First-principles data

RbH₂ICl₈ (#2) was studied in r2SCAN+rVV10, where its mean Bader charge (Rb) equals 0.90 e, its mean Bader charge (H) equals 0.36 e, its mean Bader charge (I) equals 1.81 e and its mean Bader charge (Cl) equals -0.43 e.
Within DFT-r2SCAN, Sb on the Si site (next to 4 Hf and 4 Si) in HfSi₂ (#15) (site fraction 1/20) is found to have a density of states within about 0.4 eV of the Fermi level of 0.285 states/eV per atom.
Within DFT-r2SCAN, ordered Cs₂Te₁.₅S₁.₅ (#1) is found to have a volume of 40 Å³ per atom.
Within DFT-PBEsol, a neutral native Se interstitial in ordered PbS₀.₆₂₅Se₀.₃₇₅ (#2) (32 atoms/cell) is found to have a calculated widest gap near the Fermi level of 0.283 eV and a calculated gap between filled and empty levels of 0.283 eV.
MoIrGa (#107) was studied in DFT-r2SCAN, where its reflectance (450 nm) equals 55 %, its reflectance (550 nm) equals 53 %, its reflectance (633 nm) equals 58 % and its reflectance (650 nm) equals 58 %.
La₃Zn₃Si₂Ge (#155) was studied in OFR2, where its volume equals 22 Å³ per atom.
Within r2SCAN with spin–orbit coupling, p-type carriers in Li(H₂SeO₃)(HSeO₃) (#7) is found to have a Seebeck coefficient at 300 K (doping 1e+18 per cm³) of 640 μV/K, a Seebeck coefficient at 300 K (doping 1e+19 per cm³) of 442 μV/K, a Seebeck coefficient at 300 K (doping 1e+20 per cm³) of 251 μV/K and a Seebeck coefficient at 300 K (doping 1e+21 per cm³) of 100 μV/K.
MgCo₃MnO₈ (#5) was studied in DFT-HSE06, where its sizes of the largest moments within atomic spheres (Mn) equals 2.65 μB and its sizes of the largest moments within atomic spheres (Co) equals 1.06 μB.
Within DFT-r2SCAN, Mnᵢ diffusion in rhombohedral LiTaO₃ (#161) (charge state +3, unpaired electrons: 4) is found to have a migration barrier (within the (0 0 1) plane) of 1.74 eV and a upper bound on the migration barrier (in all three dimensions) of 2.39 eV.
BaZnAg₂Ga (#107) was studied in PET-OMAD-S (machine-learned potential), where its elastic Debye temperature equals 179.2 K.
Within DFT-r2SCAN, MnNi₃ (#139) is found to have a calculated band gap of 0.0 eV. Measurements on MnNi3 (ordered fcc, Pm-3m) find a band gap of 0 eV (metallic, no gap).
CaPtSi (#198) was studied in HSE03, where its density of states within about 0.4 eV of the Fermi level equals 0.244 states/eV per atom.